Computed values

formula; space group; system; functional; result
zinc-blende GeSi; F-43m; Ir on Ge's site; r²SCAN with HSE06 band edges; "(+/0) donor level above the valence band 0.27 eV; (+/0) donor level below the conduction band 0.83 eV"
ZrCdCl6; P-31m; -; r²SCAN+rVV10; "mean Bader effective charge Q_B of Cd 1.20 e; mean Bader effective charge Q_B of Zr 2.45 e; mean Bader effective charge Q_B of Cl -0.61 e"
AgNa4F5; Immm; small electron polaron; DFT (r2SCAN); "self-trapping energy 0.42 eV; trap level below the conduction band edge 1.88 eV; distortion energy E_dist 1.46 eV; hopping barrier 0.06 eV"
Pu2LiF8; C2/m; -; DFT (r2SCAN); enthalpy of formation -3.9 eV/atom